DFT results

When TmAu(100) covered by NdPt2(100) is calculated with r2SCAN+rVV10, the work of separation W_sep is 3.19 J m-2, the shortest interatomic distance across the interface is 2.60 angstrom and the CPD is 0.63 eV.
When tetragonal intermetallic TaCu8 [I4/mmm] is calculated with TM (remark: doubtful: it includes the strain energy of another functional's geometry), the formation energy is 0.13 eV/atom.
When p-type carriers in tetragonal Ba4Hf3S10 (barium hafnium sulfide) [I4/mmm] is calculated with r2SCAN + SOC (remark: The undoped crystal's own electrons and holes change the coefficient by 10 μV/K or more up to 10¹⁹ per cm³ at 900 K, and the second set's often at heavier doping and lower temperature too. Those values hang on the gap, and on giving electrons and holes the same relaxation time. r2SCAN usually makes a gap too narrow. HSE06 gives these bands a gap of 1.43 eV), the maximum PF/τ at room temperature is 16 ×10¹⁰ W/(m K² s), the maximum PF/τ at 600 K is 29 ×10¹⁰ W/(m K² s) and the maximum PF/τ at 900 K is 42 ×10¹⁰ W/(m K² s).
When tetragonal Ta2Sr2O5N [P4/mmm] is calculated with r2SCAN, the lightness (L*) is 29, the color coordinate a* is -3, the CIELAB b* (+ yellow, − blue) is -14 and the chroma (C*_ab) is 14.